Simulation summary

crystal; space group; case; theory; remark; result
SnPt2MgBa; #119; -; DFT-r2SCAN; -; "Ba-5d N(E_F) per eV per Ba atom 0.47; Pt-5d N(E_F) per eV per Pt atom 0.30; Sn-5s N(E_F) per eV per Sn atom 0.063; Sn-5p N(E_F) per eV per Sn atom 0.73"
beta-trisilicon tetranitride; -; Ti_{Si}-B_{Si} associate; DFT-HSE06; shallow levels aren't counted; "most positive stable charge state 0 e; most negative thermodynamically stable charge state -2 e"
C6H17NO2P2; #2; -; r2SCAN+rVV10; -; "2p-projected electron count per C site in the occupied bands 3.4; VBM-referenced center of mass of the occupied C 2p partial DOS -4.76 eV; 1s-projected electron count per H site in the occupied bands 0.6; VBM-referenced center of mass of the occupied H 1s partial DOS -5.01 eV; 3p-projected electron count per P site in the occupied bands 1.6; VBM-referenced center of mass of the occupied P 3p partial DOS -4.54 eV"
C26H22Bi2Br6S4; #2; (-113) slab, H-terminated, with H2S beneath, from the bulk band edges; r2SCAN+rVV10; -; surface electron affinity (EA) 3.72 eV
FeTlS2; #12; -; r2SCAN and HSE06; -; "high-frequency dielectric constant 6.74; lattice contribution to the static dielectric constant 16.4; index of refraction 2.60; Δn 0.376; electronic zero-frequency reflectivity R(0) 0.197; electronic contribution to the polarizability 15.4 Å³ per formula unit"
MoTa2Ti; #225; -; WC; doubtful: it includes the strain energy of another functional's geometry; E_form -0.04 eV/atom
AlGa2InSe6; #15; (001) slab, 6.5 Å thick; DFT-HSE06; -; valence band maximum below the vacuum level 6.52 eV
Al4In3As7; #160; -; HISS+SOC; -; "calculated lowest direct bandgap 1.835 eV; harmonic average of the effective mass of holes over crystal directions 0.214 m0"
V2CuBaO7; #62; (100) slab, O-terminated, with O and V beneath, from the bulk band edges; DFT-HSE06; -; surface electron affinity (EA) 5.83 eV
MoSeS; P-6m2; Se on Mo's site, site 1a at 0 0 0; r2SCAN+rVV10 with HSE06 band edges; further charges may be stable; "ZPL for capture of a valence-band hole (initial charge state -1) 0.67 eV; lattice reorganization energy λ (h⁺ capture, initial q = -1) 0.03 eV; free-to-bound emission peak (radiative hole capture, initial q = -1) 0.64 eV; emission bandwidth at 300 K for hole capture by a center of charge -1 0.09 eV"
S4I2O15; #1; hole carriers; HSE06 with spin–orbit coupling; The holes are so heavy that they may hop rather than move in bands, which the calculation assumes; "thermoelectric power at 900 K and a carrier density of 1e+18 cm⁻³ 742 μV/K; thermoelectric power at 900 K and a carrier density of 1e+19 cm⁻³ 544 μV/K; thermoelectric power at 900 K and a carrier density of 1e+20 cm⁻³ 345 μV/K; thermoelectric power at 900 K and a carrier density of 1e+21 cm⁻³ 143 μV/K"
K3PuO4(OH)2·2H2O; #14; -; DFT-r2SCAN; -; E_form -1.70 eV/atom
Mg5Ge3; I4/mcm; -; DFT-r2SCAN; -; "modulus of rigidity (G) 22.1 GPa; modulus of elasticity 58.5 GPa; Poisson's ratio 0.32; mass per unit volume 3.54 g/cm³; inverse volume compressibility 53.5 GPa; universal anisotropy index (5G_V/G_R + K_V/K_R − 6) 1.3"
Cu3CoC6N6; #162; at the lattice parameters of CoAg3C6N6; DFT (LDA); -; calculated bandgap energy 2.15 eV
Ti2HfB4; #71; -; DFT-r2SCAN; -; "modulus of rigidity (G) 222 GPa; modulus of elasticity 504 GPa; Poisson's ratio 0.14; mass per unit volume 7.30 g/cm³; inverse volume compressibility 230 GPa; universal anisotropy index (5G_V/G_R + K_V/K_R − 6) 0.10"
AcFrSe2; #166; -; DFT-HSE06; -; calculated bandgap energy 3.18 eV
BeHg3Se4; #215; -; r2SCAN+rVV10; -; net magnetic moment μ 0.00 μB per atom
BaIn2Te2S2; Cccm; at 600 K; r2SCAN+rVV10; -; "Λ_median of heat-carrying phonons 10 nm; v_median of heat-carrying phonons 1.6 km s⁻¹; median phonon lifetime (heat-carrying modes) 6.1 ps"
SrCaO4; #5; -; DFT-r2SCAN; -; mean atomic volume 13.5 Å³/atom
VCr2S4; #8; 300 K; DFT-r2SCAN; -; "frequency at 50% cumulative lattice thermal conductivity for 100 nm grains 97 1/cm; frequency at 90% cumulative lattice thermal conductivity for 100 nm grains 180 1/cm"
Al3Hf4C6; #194; -; DFT-r2SCAN; -; "Hf-5d N(E_F) per eV per Hf atom 0.14; Al-3p N(E_F) per eV per Al atom 0.004; C-2p N(E_F) per eV per C atom 0.037"
SrBaO2; #166; -; DFT-r2SCAN; -; "κ_lat along the a axis at 300 K from the phonon Boltzmann equation in r2SCAN 3.91 W/mK; phonon thermal conductivity along b at 300 K from r²SCAN Boltzmann transport calculations 3.91 W/mK; κ_ph ∥ c (300 K, BTE, r2SCAN) 3.96 W/mK; κ-weighted median phonon MFP (r2SCAN, BTE, 300 K) 13.7 nm; directionally averaged lattice thermal conductivity κ_l at 300 K for a monoisotopic composition (Peierls–Boltzmann equation, r2SCAN) 3.94 W/mK; fractional four-phonon contribution to the inverse lifetime of heat-carrying phonons at 300 K from Boltzmann transport theory at the r2SCAN level 12.3 %"
cubic CaO(100)/hexagonal Al5C3N(0001) interface; -; -; r2SCAN+rVV10 with HSE06 band edges; -; "valence band offset (CaO relative to Al5C3N) -2.13 eV; conduction band offset (CaO relative to Al5C3N) 0.879 eV"
Zn2Rh7Y3; #166; -; DFT-r2SCAN; -; g(E_F) 0.62 per eV per atom